Simulation summary

When Ag3CuIn4Te8 (P-4) is calculated with r²SCAN+rVV10, the field gradient Vzz (Cu) is 0.82 ×10²¹ V/m², the field gradient's asymmetry (Cu) is 0.00, the quadrupole coupling size (Cu) is 4.38 MHz and the highest NQR line (Cu) is 2.19 MHz. When InSbS4 (Imma) is calculated with r2SCAN, the field gradient Vzz (In) is 4.50 ×10²¹ V/m², the field gradient's asymmetry (In) is 0.53, the quadrupole coupling size (In) is 83.9 MHz, the highest NQR line (In) is 13.7 MHz, the field gradient Vzz (Sb) is -8.29 ×10²¹ V/m² and the field gradient's asymmetry (Sb) is 0.08. We ran r2SCAN on Mn₄TaTi (F-43m) and found that its field gradient Vzz (Ti) is 1.02 ×10²¹ V/m², its field gradient's asymmetry (Ti) is 0.00, its quadrupole coupling size (Ti) is 6.08 MHz, its highest NQR line (Ti) is 1.30 MHz, its field gradient Vzz (Ta) is -1.04 ×10²¹ V/m² and its field gradient's asymmetry (Ta) is 0.00. We ran r2SCAN on Ho₂S₅Zr (Pnma) and found that its field gradient Vzz (Zr) is 4.31 ×10²¹ V/m², its field gradient's asymmetry (Zr) is 0.91, its quadrupole coupling size (Zr) is 18.3 MHz and its highest NQR line (Zr) is 4.92 MHz. We ran r2SCAN on Ba₂Hf₂O₇Sr (I4/mmm) and found that its field gradient Vzz (Ba) is -6.63 ×10²¹ V/m², its field gradient's asymmetry (Ba) is 0.00, its quadrupole coupling size (Ba) is 37.8 MHz, its highest NQR line (Ba) is 18.9 MHz, its field gradient Vzz (Sr) is 0.56 ×10²¹ V/m² and its field gradient's asymmetry (Sr) is 0.00. We ran r²SCAN+U on CsMnGa₂(PO₄)₃·2H₂O (C2/c) and found that its field gradient Vzz (Cs) is 6.14 ×10²¹ V/m², its field gradient's asymmetry (Cs) is 0.11, its quadrupole coupling size (Cs) is 0.509 MHz, its highest NQR line (Cs) is 0.109 MHz, its field gradient Vzz (Mn) is -4.04 ×10²¹ V/m² and its field gradient's asymmetry (Mn) is 0.25. When Cr4GaC2S (P-6m2) is calculated with r2SCAN, the field gradient Vzz (Ga) is -15.8 ×10²¹ V/m², the field gradient's asymmetry (Ga) is 0.00, the quadrupole coupling size (Ga) is 65.4 MHz, the highest NQR line (Ga) is 32.7 MHz, the field gradient Vzz (C) is 0.24 ×10²¹ V/m² and the field gradient's asymmetry (C) is 0.00. We ran r²SCAN+rVV10 on Pt₂RhTe₆ (P-31m) and found that its field gradient Vzz (Rh) is 3.40 ×10²¹ V/m², its field gradient's asymmetry (Rh) is 0.00, its field gradient Vzz (Te) is -14.6 ×10²¹ V/m² and its field gradient's asymmetry (Te) is 0.07. When HfNb₂Ti₃ (C2/m) is calculated with r2SCAN, the field gradient Vzz (Hf) is -8.26 ×10²¹ V/m², the field gradient's asymmetry (Hf) is 0.87, the quadrupole coupling size (Hf) is 673 MHz and the highest NQR line (Hf) is 132 MHz. We ran r²SCAN+rVV10 on KTlCd2Cl6 (C2/c) and found that its field gradient Vzz (K) is 0.64 ×10²¹ V/m², its field gradient's asymmetry (K) is 0.42, its quadrupole coupling size (K) is 0.933 MHz, its highest NQR line (K) is 0.480 MHz, its field gradient Vzz (Tl) is -4.79 ×10²¹ V/m² and its field gradient's asymmetry (Tl) is 0.31. We ran r2SCAN on Al₂CaF₈ (C2/c) and found that its field gradient Vzz (Ca) is -4.14 ×10²¹ V/m², its field gradient's asymmetry (Ca) is 0.06, its quadrupole coupling size (Ca) is 4.08 MHz and its highest NQR line (Ca) is 0.874 MHz. When FeTa₂W (P4/mmm) is calculated with r2SCAN, the field gradient Vzz (Fe) is -1.98 ×10²¹ V/m² and the field gradient's asymmetry (Fe) is 0.00. When PdSn₂Y₂ (C2/m) is calculated with r2SCAN, the field gradient Vzz (Pd) is 4.62 ×10²¹ V/m², the field gradient's asymmetry (Pd) is 0.23, the quadrupole coupling size (Pd) is 73.7 MHz and the highest NQR line (Pd) is 21.9 MHz. When AsBaBiZn (I4/mmm) is calculated with r²SCAN+rVV10, the field gradient Vzz (Ba) is 1.00 ×10²¹ V/m², the field gradient's asymmetry (Ba) is 0.00, the quadrupole coupling size (Ba) is 5.70 MHz, the highest NQR line (Ba) is 2.85 MHz, the field gradient Vzz (Zn) is 0.70 ×10²¹ V/m² and the field gradient's asymmetry (Zn) is 0.00. We ran r²SCAN+U on AgCl₆LiNp (P-31c) and found that its field gradient Vzz (Li) is -0.013 ×10²¹ V/m², its field gradient's asymmetry (Li) is 0.00, its quadrupole coupling size (Li) is 0.012 MHz, its highest NQR line (Li) is 0.006 MHz, its field gradient Vzz (Ag) is -0.45 ×10²¹ V/m² and its field gradient's asymmetry (Ag) is 0.00. We ran r2SCAN on AuCrGeS3 (Cmcm) and found that its field gradient Vzz (Cr) is 5.07 ×10²¹ V/m², its field gradient's asymmetry (Cr) is 0.24, its quadrupole coupling size (Cr) is 18.4 MHz, its highest NQR line (Cr) is 9.28 MHz, its field gradient Vzz (Ge) is -7.76 ×10²¹ V/m² and its field gradient's asymmetry (Ge) is 0.95.